Calculated properties

Within r2SCAN+rVV10, Al2Si2O5(OH)4 [Cc] is found to have a specific isochoric heat capacity cv at T = 298 K of 0.921 J g⁻¹ K⁻¹.